Simulation summary

PtCuF₄ (Immm, no. 71) by PBEsol+DMFT => largest screened d-shell local moment in the paramagnetic phase 0.957 μ_B, largest instantaneous d-shell magnetic moment 0.994 μ_B
Ba₂MgF₆ (I4/mmm, no. 139), -0.75% biaxial strain in the (001) plane by PBEsol+D3 => ΔE vs. the undeformed cell 0.663 meV per atom, average in-plane stress (tensile positive) -0.971 GPa
Zn₂SnSiN₄ (Pmn2₁, no. 31), point defect V(N), site 2a at 0 0.68 0.33 by r2SCAN with HSE06 band edges => luminescence band width at 300 K for capture of an electron by the defect with charge +2 0.47 eV
NbMoRhIr (Pmmm, no. 47) by r²SCAN => optical dielectric constant (real part, 633 nm) 4.9, imaginary dielectric function ε_2(633 nm) 33
GeP (R3̄m, no. 166) by r2SCAN+rVV10 => vibrational free energy at 50 K 44 meV per atom, vibrational free energy at 100 K 41 meV per atom, vibrational free energy at 200 K 27 meV per atom, vibrational free energy at 298 K 3 meV per atom, vibrational free energy at 600 K -111 meV per atom, vibrational free energy at 1000 K -320 meV per atom
ordered Hf₀.₂₅Zr₀.₇₅Se₂ (R3̄m, no. 166) by r2SCAN and r2SCAN+rVV10 => highest polar LO phonon frequency 263 1/cm
HoIBr₂ (C2/m, no. 12) by r2SCAN+rVV10 => effective mass of electrons 0.83 m_0
Fe₂SnP (Pmmn, no. 59) by r²SCAN => V_zz at the Fe nucleus -5.04 ×10²¹ V/m², η of the EFG at Fe 0.36, V_zz at the Sn nucleus -11.5 ×10²¹ V/m², η of the EFG at Sn 0.23, V_zz at the P nucleus 1.05 ×10²¹ V/m², η of the EFG at P 0.78
YAuOSe (Cmme, no. 67) by HSE06 => lattice parameter a 5.599 Å, length of lattice vector b 5.628 Å, cell length c 9.536 Å, mass per unit volume 8.418 g/cm3, mean nearest-neighbour distance 2.385 Å
LiLa₄RhO₈ (Cmmm, no. 65) by r²SCAN => E_form -3.02 eV per atom
TiTaCrRh (P4mm, no. 99) by r²SCAN => ρλ product along the least favorable axis 38.1 ×10⁻¹⁶ Ω m²
MnPtCoSn (F4̄3m, no. 216) by MACE-MPA-0 (machine-learned potential) (remark: without LO-TO splitting) => top zone-centre optical mode 190 1/cm
RaFe₂S₃ (Amm2, no. 38) by r2SCAN shifted to the HSE06 gap => long-wavelength index of refraction 2.59, optical dielectric constant 6.73, n at 589 nm 3.41, long-wavelength refractive-index anisotropy 0.416, birefringence at 589 nm 1.239, threshold energy for direct absorption of 1 per micrometer 2.16 eV
GdClF₂ (Cmcm, no. 63) by HSE06 => calculated band gap 6.43 eV
Sr3AsBr3 (Pm-3m) by PBEsol => E_form -1.93 eV per atom
Y₃O₄ (C2/m, no. 12) by r²SCAN => mass per unit volume 5.27 g/cm3, energy relative to the most stable decomposition products 72 meV per atom, cohesive energy of the solid 7.00 eV per atom
NiPdCu₄ (P4/mmm, no. 123) by r²SCAN (remark: metallic, and in good metals electrons carry most of the heat) => κ_e (Wiedemann–Franz, 300 K) 270 W/mK, ratio of bulk to shear moduli (K/G) 4.18, longitudinal acoustic velocity 4.88 km/s, shear-wave speed c_s 2.08 km/s, Debye sound velocity v_D 2.35 km/s, Debye temperature 307 K, amorphous limit of the lattice thermal conductivity 0.97 W/mK
CuNbO₃(110)/BaHBr(001) by r2SCAN+rVV10 with HSE06 band edges => VBO (CuNbO₃ relative to BaHBr) -0.389 eV, CBO (CuNbO₃ relative to BaHBr) -2.23 eV
Zr4AuAg (P4/mmm) by PET-MAD-S 1.6 (machine-learned potential) => mean atomic volume 21.3 A^3/atom
LaPdSbO6 (P312), Sb vacancy by r2SCAN with HSE06 band edges => ε(−2/−3) − E_v 2.37 eV, E_c − ε(−2/−3) 1.18 eV
V4OF11 (P1) by r2SCAN+U => Curie temperature T_C 47 K, mean-field critical temperature 210 K, paramagnetic Curie temperature θ_p 111 K, spin-wave bandwidth 164 meV, spin-wave stiffness constant D 41 meV Å², A_ex 0.57 pJ/m
CrSn(BO₃)₂ (P1̄, no. 2) by r2SCAN+U => elastic modulus c24 -14.1 GPa, elastic modulus c25 9.2 GPa, elastic modulus c26 9.9 GPa, elastic modulus c34 -24.7 GPa, elastic modulus c35 10.5 GPa, elastic modulus c36 2.4 GPa
Zr₃C₂O (C2/m, no. 12) by r²SCAN => unscreened free-electron (Drude) plasma energy 4.93 eV, minimum Drude plasma frequency over polarization directions 4.58 eV, lowest-energy plasmon 16.46 eV, plasmonic quality factor −ε_1/ε_2 at 633 nm 0.68, fraction of incident sunlight absorbed by an opaque specimen 43 %, luminous transmittance of a 10 nm thick film 59 %
NiRhF₆ (R3̄, no. 148), at 600 K by r2SCAN+U => frequency at 50% cumulative lattice thermal conductivity 68 1/cm, frequency at 90% cumulative lattice thermal conductivity 179 1/cm
Sr₅Si₇ (P6̄2m, no. 189) by r²SCAN => unscreened free-electron (Drude) plasma energy 2.41 eV, minimum Drude plasma frequency over polarization directions 0.83 eV, lowest-energy plasmon 12.90 eV, fraction of incident sunlight absorbed by an opaque specimen 59 %, luminous transmittance of a 10 nm thick film 36 %, bandwidth of hyperbolic dispersion 0.13 eV
Cu3(SeO3)2Cl2 (C2/m) by r2SCAN+rVV10 => ratio of bulk to shear moduli (K/G) 2.28, longitudinal acoustic velocity 3.59 km/s, shear-wave speed c_s 1.89 km/s, Debye sound velocity v_D 2.11 km/s, Debye temperature 255 K, amorphous limit of the lattice thermal conductivity 0.67 W/mK
C₅H₈N₄OS (P2₁/c, no. 14) by HSE06 => calculated smallest direct gap 4.46 eV, calculated band gap including spin-orbit coupling 4.46 eV
Hf3PtS4Te4 (P2/m), sheet, 1 layer by r2SCAN+D3(BJ) => energy of cleavage 0.30 J/m2
CaFe₂Si₂ (I4/mmm, no. 139) by HSE06 (remark: doubtful) => mean atomic volume 15.6 A^3/atom
Sc₃RuC₄ (Immm, no. 71) by r²SCAN (remark: has imaginary modes) => minimum phonon frequency (negative if imaginary) -137 1/cm, maximum phonon frequency 1145 1/cm
TaRhAu₂ (Pmma, no. 51) by r²SCAN => intraband plasma frequency 3.45 eV, root mean square (RMS) electron velocity on the Fermi surface 5.19 ×10⁵ m/s, bulk resistivity × electron mean free path 23.3 ×10⁻¹⁶ Ω m², smallest intraband plasma frequency 1.43 eV, largest principal plasma frequency 4.28 eV, resistivity × MFP along the best axis 14.8 ×10⁻¹⁶ Ω m²
Ti₆CN₂ (P4₂/mnm, no. 136) by r²SCAN => ρ_a(300 K) 37 μΩ-cm, c-axis resistivity at 300 K 20 μΩ-cm